DFT results

Compound	Space group	System	Method	Remark	Result
HgZn2Te3	Cc	Sm on Hg's site	HSE06	4f levels left out	transition level above valence band (+1/0) 1.44 eV; transition level below conduction band (+1/0) 0.00 eV
copper nickel silicide (Cu2NiSi)	#119	-	r²SCAN	-	electrons per atom (filled shells, Cu 3d) 9.7; band centre from the Fermi level (filled shells, Cu 3d) -3.71 eV; electrons per atom (filled shells, Ni 3d) 9.0; band centre from the Fermi level (filled shells, Ni 3d) -2.08 eV; electrons per atom (filled shells, Si 3p) 3.3; band centre from the Fermi level (filled shells, Si 3p) -4.77 eV
PbCo(SeO4)2	#12	-	HSE06	-	calculated least direct gap 4.32 eV; calculated band gap with spin-orbit coupling 4.11 eV
lanthanum cobalt tin silicide (La2Co2SnSi)	#99	-	r²SCAN	-	sizes of spin moments (with spin-orbit coupling, Co) 1.46 μB; net spin moment (with spin-orbit coupling) 2.82 μB per formula unit
yttrium indium aluminum antimonide (YIn3Al8Sb12)	#1	-	HSEsol	-	net moment 0.00 μB per atom
ZrPdAuGa	F-43m	-	r²SCAN	-	interband ε2 (3 eV) 11; interband ε2 (5 eV) 14
niobium ruthenium boride (Nb2RuB2)	#127	-	r²SCAN	-	electrons per atom (filled shells, Nb 4d) 4.0; band centre from the Fermi level (filled shells, Nb 4d) -3.55 eV; electrons per atom (filled shells, Ru 4d) 7.1; band centre from the Fermi level (filled shells, Ru 4d) -3.43 eV; electrons per atom (filled shells, B 2p) 2.5; band centre from the Fermi level (filled shells, B 2p) -4.13 eV
barium lead chloride (BaPbCl4)	#123	-	SCAN	-	calculated band gap 3.57 eV
zirconium molybdenum telluride (Zr6MoTe2)	#189	-	r²SCAN	-	states at the Fermi level per eV per atom of its element (Zr 4d) 0.95; states at the Fermi level per eV per atom of its element (Mo 4d) 0.82; states at the Fermi level per eV per atom of its element (Te 5s) 0.010; states at the Fermi level per eV per atom of its element (Te 5p) 0.069
gold bismuth sulfide (AuBiS2)	#166	-	LDA	-	calculated band gap 0.00 eV
Mg-In-Sn compound Mg2In6Sn	#2	-	r²SCAN	-	elastic constant (C24) 0.9 GPa; elastic constant (C25) 0.3 GPa; elastic constant (C26) -7.9 GPa; elastic constant (C34) -0.5 GPa; elastic constant (C35) 2.2 GPa; elastic constant (C36) 4.8 GPa
AgTeSe2	P4/mmm	-	r2SCAN+rVV10	-	states at the Fermi level 0.47 per eV per atom